Calculations on tetragonal SrAgSeCl (space group P4/nmm, tetragonal) with PET-MAD-S 1.6 (machine-learned potential) yield a conventional cell volume (Z = 2) of 195.9 Å³ and a volume per atom of 24.49 Å³.